Calculated properties

r2SCAN+rVV10 gives the orthorhombic Cs2TiTe3 (201) surface in Cmcm, #63 a surface energy γ of 0.2 J m-2.
HISS predicts that a neutral P-site vacancy (site 2 of 3) in monoclinic Ga7P3As2Sb2 in Cm, #8 (42-atom host supercell) (remark: doubtful: the moment doesn't fit the electron count, so bands are partly filled on this k-mesh) has a theoretical ε(lowest unoccupied) − ε(highest occupied) of 0.000 eV, a cell spin magnetic moment of 1.503 μB and a largest atomic spin magnetic moment of 0.085 μB.
WC gives LiCu3TiTe4 in P-43m a ΔE_f of -0.3 eV/atom.
r2SCAN meta-GGA gives Au10Al2Bi in Fmmm a density of states at the Fermi level of 0.30 per eV per atom.
r2SCAN meta-GGA gives Y in R-3m a magnetic moment per atom of 0.0 μB/atom.
r2SCAN+rVV10 with HSE06 band edges predicts that a PtCoO2(0001) contact on rhombohedral Al2O3(0001) (remark: this method failed a lab check: a barrier's change between two metals on one substrate) has an electron injection barrier of 3.27 eV and a hole injection barrier of 4.92 eV.
r2SCAN meta-GGA gives hexagonal Mg3Hg in P63/mmc, #194 a real part of the dielectric function at 633 nm of -20 and an optical dielectric constant (imaginary part, 633 nm) of 43.
r2SCAN with HSE06's shift predicts that amorphous Ge30Te57Se13 (remark: a learned potential made the glass) has an index of refraction (n) for 1550 nm light of 4.204.
r2SCAN meta-GGA predicts that tetragonal Y8AgGe5 in I-4, #82 has a ΔE_f of -0.8 eV/atom.
r2SCAN meta-GGA predicts that the (111) surface of BaGa2B2O7 in Cmcm (ending in half a plane of O over GaB, O, O, half a plane of O and BO, from the bulk band edges) has a surface electron affinity (EA) of 2.9 eV.
r2SCAN meta-GGA gives trigonal FePbTeO6 in P-31c, #163 an atomic volume of 13 A^3/atom.
r2SCAN+rVV10 with HSE06 band edges predicts that a hexagonal Co(10-10) contact on BiOBr(001) (remark: this method failed a lab check: a barrier's change between two metals on one substrate) has an electron injection barrier of -0.541 eV and a hole injection barrier of 3.34 eV.
HSE06 + spin-orbit coupling predicts that hole carriers in tetragonal CuGa2AsTe2 in I-4m2, #119 has a largest ratio of power factor to scattering time at 300 K of 5.2 ×10¹⁰ W/(m K² s), a largest ratio of power factor to scattering time at 600 K of 19 ×10¹⁰ W/(m K² s) and a largest ratio of power factor to scattering time at 900 K of 40 ×10¹⁰ W/(m K² s).
r2SCAN+rVV10 predicts that orthorhombic Tl2AgZnBr5 in Cmc21, #36 has a mean Bader atomic volume of thallium of 30.2 Å3, a mean Bader atomic volume of silver of 20.8 Å3, a mean Bader atomic volume of zinc of 13.5 Å3 and a mean Bader atomic volume of bromine of 34.2 Å3.
r2SCAN+rVV10 with HSE06 band edges gives a CoPt(001) contact on K2HgO2(001) (remark: this method failed a lab check: a barrier's change between two metals on one substrate) an electron injection barrier of 2.52 eV and a hole injection barrier of 0.76 eV.
r2SCAN meta-GGA predicts that tetragonal Sr2IrAuN in P4/mmm, #123 has an imaginary part of the interband dielectric function at 0.5 eV of 7.7, an imaginary part of the interband dielectric function at 0.75 eV of 5.0, an imaginary part of the interband dielectric function at 1 eV of 11, an imaginary part of the interband dielectric function at 1.25 eV of 7.9, an imaginary part of the interband dielectric function at 1.5 eV of 8.7 and an imaginary part of the interband dielectric function at 2 eV of 13.
HSE06 hybrid DFT gives rhombohedral Li5NCl2 in R-3m, #166 (remark: doubtful: it includes the strain energy of another functional's geometry) a ΔE_f of -1.2 eV/atom.
r2SCAN meta-GGA gives tetragonal LaPd4As2 in P42/mnm, #136 a volume-normalized absorption cross section of a small nanosphere in water (400–700 nm) of 19 μm²/μm³ and a volume-normalized absorption cross section of a small nanosphere in water (700–1350 nm) of 5.6 μm²/μm³.
r2SCAN meta-GGA predicts that monoclinic Y4SbPS2 in P2/m, #10 (remark: metallic, and in good metals electrons carry most of the heat) has a B/G of 1.54, a speed of longitudinal sound waves of 5.58 km/s, a transverse sound velocity of 3.29 km/s, a mean sound speed of 3.65 km/s, a Debye temp. of 378 K and a minimum lattice thermal conductivity κ_min of 0.82 W/mK.
r2SCAN+rVV10 gives BaIrAuBi2 in P21/m a CIELAB lightness of 74, a color coordinate a* of 0.00, a CIE b* of 3 and a CIELAB chroma of 3.
r2SCAN meta-GGA gives monoclinic TiPd4Sn in C2/m, #12 a worst-axis ρ_0λ of 24.1 ×10⁻¹⁶ Ω m².
r2SCAN meta-GGA gives trigonal Tl6Ge2O7 in P-3, #147 a mean Bader atomic volume of thallium of 34.1 Å3, a mean Bader atomic volume of germanium of 8.3 Å3 and a mean Bader atomic volume of oxygen of 15.7 Å3.
HSE06 hybrid DFT predicts that monoclinic Fr6H2BrCl3 in Cm, #8 (+3% biaxial strain parallel to (100)) has a theoretical smallest direct gap of 3.577 eV.
revTPSS gives monoclinic W3Al2Si4 in C2, #5 (remark: doubtful: it includes the strain energy of another functional's geometry) a ΔE_f of -0.4 eV/atom.
r2SCAN meta-GGA gives tetragonal Ca2MgIn in P4/mmm, #123 an atomic volume of 29 A^3/atom.
r2SCAN meta-GGA gives hexagonal La3IrIn5 in P-62m, #189 a bare Drude plasma energy of 2.50 eV, a smallest principal value of unscreened ħω_p of 1.86 eV, a lowest plasmon energy of 12.19 eV, a solar-weighted absorptance of an optically thick sample of 46 %, a VLT (10 nm film) of 21 % and a hyperbolic bandwidth of 0.00 eV.
r2SCAN meta-GGA gives trigonal Hg2Tl7 in P-3m1, #164 an average Hg Bader charge of -0.30 e and an average Tl Bader charge of 0.09 e.
r2SCAN meta-GGA gives SrPdGe in P213 an intensity reflection coefficient at 450 nm of 50 %, an intensity reflection coefficient at 550 nm of 52 %, an intensity reflection coefficient at 633 nm of 50 % and an intensity reflection coefficient at 650 nm of 51 %.
HSE06 + spin-orbit coupling gives a Ge/Si1−xGex (x = 0.65625) heterostructure on a (001) Si0.03125Ge0.96875 substrate a conduction-band offset (Si0.34375Ge0.65625 minus Ge) of -0.177 eV, a valence-band offset (Ge minus Si0.34375Ge0.65625) of 0.216 eV, a theoretical band gap E_g of Ge of 0.714 eV and a theoretical band gap E_g of Si0.34375Ge0.65625 of 0.753 eV.
r2SCAN with HSE06 band edges gives Si on the S site in orthorhombic Cu2SiS3 in Cmc21, #36 (4a position (0, 0.34, 0.84), optimal growth conditions for forming this defect) (remark: further charges may be stable) a ΔH_f (E_F = E_VBM + E_g/2) of 1.59 eV.
r2SCAN with HSE06 band edges predicts that a Cl atom occupying an O lattice site in triclinic Li8Ta2O9 in P-1, #2 (2i position, fractional coordinates 0.42, 0.36, 0.06) (remark: further charges may be stable) has a (+1/0) thermodynamic transition level above the valence band edge of 4.53 eV and a (+1/0) thermodynamic transition level below the conduction band edge of 1.03 eV.
r2SCAN with HSE06 band edges predicts that a N atom occupying an O lattice site in tetragonal YZnAsO in P4/nmm, #129 has a (0/−1) thermodynamic transition level above the valence band edge of 0.01 eV and a (0/−1) thermodynamic transition level below the conduction band edge of 1.79 eV.